DFT results

We ran optB86b-vdW on AsSeS (C2/m) and found that its net magnetization is 0.0 μ_B/atom.
We ran DFT (r2SCAN) on ScCo3Si2 (P6/mmm) and found that its ρλ along the worst axis is 32.1 ×10⁻¹⁶ Ω m².
When Tl2SnTeS5 (Cmc2_1) is calculated with r2SCAN+rVV10, the average Bader volume of Tl is 28.1 Å³, the average Bader volume of Sn is 18.1 Å³, the average Bader volume of Te is 21.3 Å³ and the average Bader volume of S is 28.6 Å³.
We ran DFT (r2SCAN) on luzonite-type Ga3AlAs4 and found that its gravimetric heat capacity (T = 300 K) is 0.343 J/g·K.
When VSb3(PO4)4 (Pm) is calculated with r2SCAN+U, the vanadium electric field gradient (Vzz) is 8.02 ×10²¹ V/m², the asymmetry parameter η of the V EFG tensor is 0.21, the magnitude of e²qQ/h at the V site is 10.1 MHz and the highest-frequency V NQR line is 2.15 MHz.
We ran r2SCAN+U on Bi2FeGaO6 (R3) and found that its average volume per atom is 12 Å3/atom.
When Sr3Ag5In6 (Pmmn) is calculated with DFT (r2SCAN), the ρλ along the worst axis is 40.2 ×10⁻¹⁶ Ω m².
When Ti4VCo5 (P4/mmm) is calculated with DFT (r2SCAN), the real part of the dielectric function at 633 nm is 14 and the ε2 at 633 nm is 20.
When CsTmSiS4 (P2_12_12_1) is calculated with DFT (r2SCAN) (remark: signs depend on the cell's orientation), the second-order non-linear optical coefficient d14 is -0.68 pm/V.
We ran SevenNet-0 (machine-learned potential) on TaW6Cu (P4/mmm) and found that its C44 is 52.77 GPa, its polycrystalline Poisson's ratio ν (Hill average) is 0.428, its vL (polycrystal) is 4.402 km/s, its aggregate shear-wave velocity VS is 1.565 km/s and its θD from elastic constants is 210.4 K.
We ran hybrid DFT (HSE06) on CuMg(SeO3)2 (C2/m) and found that its calculated lowest direct bandgap is 3.84 eV.
We ran DFT (r2SCAN) on Sr2Rh4SnSb3 (P-4m2) and found that its ρλ along the worst axis is 32.9 ×10⁻¹⁶ Ω m² and its spin polarization P of the electric current is 11 %.
We ran r2SCAN + SOC on mobile electrons in La2GeI2 (P-3m1) (remark: The undoped crystal's own electrons and holes change the coefficient by 10 μV/K or more up to 10¹⁹ per cm³ at 600 K and up to 10²⁰ at 900 K, and the second set's often at heavier doping and lower temperature too. Those values hang on the gap, and on giving electrons and holes the same relaxation time. r2SCAN usually makes a gap too narrow. HSE06 gives these bands a gap of 0.55 eV) and found that its 300 K Seebeck coefficient when doped to 1e+18 carriers per cubic centimeter is -521 μV/K, its 300 K Seebeck coefficient when doped to 1e+19 carriers per cubic centimeter is -325 μV/K, its 300 K Seebeck coefficient when doped to 1e+20 carriers per cubic centimeter is -149 μV/K and its 300 K Seebeck coefficient when doped to 1e+21 carriers per cubic centimeter is -36 μV/K.
When ScZrCo2 (P4/mmm) is calculated with DFT (r2SCAN), the mean imaginary dielectric constant ε₂ due to interband transitions at wavelengths of 800 to 2500 nm is 9.1.
We ran r2SCAN+rVV10 with HSE06 band edges on interstitial Ti in TiSnO3 (P21/m) (in the growth that favours it most) (remark: further charges may be stable) and found that its charge-state +1 formation energy (EF at the VB maximum) is 3.52 eV.
We ran DFT (r2SCAN) on BaCaZnTe3 (Cmcm) ([001], [100] shear strain component = +2.25%) (remark: without LO-TO splitting) and found that its top zone-centre optical mode is 203 1/cm.